First-principles data

Compound	Symmetry	Functional	Result
LiLaSn2O6	Pmm2	MACE-MPA-0 (machine-learned potential)	unit cell volume (Z = 1) 136.2 Å³
ZnGeN2	R-3m	SevenNet-l3i5 (machine-learned potential)	unit cell volume (hexagonal axes) 120.5 Å³; number of atoms in the cell 12
MnP-type FeS	-	r2SCAN+rVV10	unit cell volume (8 atoms) 115.7 Å³
Ge2BiSbSe5	Cm	PET-OMat-S (machine-learned potential)	unit cell volume 502.9 Å³; number of atoms in the cell 18